Computed values

We ran r2SCAN+rVV10 on Pnma LaAsTe(101) on Fm-3m KCl(100) and found that its W_sep is 0.358 J/m², its closest atomic contact across the interface is 3.00 Å and its interface dipole potential is 0.881 eV.
We ran r2SCAN+rVV10 on Ti₂O₃ (011̄2) grown on Ta₂O₅ (100) (remark: this method failed a lab check: work of separation) and found that its W_sep is 2.75 J/m².
When PbS (100) grown on La₄O₄Se₃ (100) is calculated with r2SCAN+rVV10, the W_sep is 0.56 J/m², the closest atomic contact across the interface is 2.87 Å and the interface dipole potential is 0.69 eV.
When R-3m RbLuSe2(0001) on P4/nmm LaOCl(001) is calculated with r2SCAN+rVV10, the W_sep is 0.183 J/m², the closest atomic contact across the interface is 3.47 Å and the interface dipole potential is -1.66 eV.
We ran r2SCAN+rVV10 on Fm-3m KCl(100) on I-42d ZnSnSb2(110), fit 3 and found that its W_sep is 0.217 J/m², its closest atomic contact across the interface is 2.65 Å and its interface dipole potential is -1.07 eV.
We ran r2SCAN+rVV10 on AlSb (110) grown on cubic CuI (110) and found that its W_sep is 0.894 J/m², its closest atomic contact across the interface is 2.48 Å and its interface dipole potential is 0.257 eV.
We ran r2SCAN+rVV10 on Sr₄As₂O (001) grown on monoclinic HfZrO₄ (001) [ferroelectric hafnia (100)] and found that its W_sep is 1.27 J/m², its closest atomic contact across the interface is 2.52 Å and its interface dipole potential is -1.54 eV.
We ran r2SCAN+rVV10 on bixbyite-type In₂O₃ (110) covered by Ir (001) (remark: this method failed a lab check: a work of adhesion's change between two substrates) and found that its W_sep is 2.25 J/m², its W_adh (upper limit 2 × metal surface energy) is 2.25 J/m² and its contact angle is 112 °.
When RbLuSe₂ (101̄1) grown on ZnO (101̄0) is calculated with r2SCAN+rVV10, the W_sep is 0.602 J/m², the closest atomic contact across the interface is 2.24 Å and the interface dipole potential is -1.55 eV.
When CaMg₂Bi₂ (0001) grown on MoO₃ (100) is calculated with r2SCAN+rVV10, the W_sep is 1.16 J/m² and the closest atomic contact across the interface is 1.95 Å.
We ran r2SCAN+rVV10 on R-3m Bi(0001) on P4/mmm MnPd(110) and found that its W_sep is 1.37 J/m², its closest atomic contact across the interface is 2.91 Å and its work function of Bi minus that of MnPd is -0.13 eV.
We ran r2SCAN+rVV10 on P63/mmc AlTi4N3(0001) on P213 CoSi(111) and found that its W_sep is 5.04 J/m², its closest atomic contact across the interface is 2.25 Å and its work function of AlTi₄N₃ minus that of CoSi is -0.03 eV.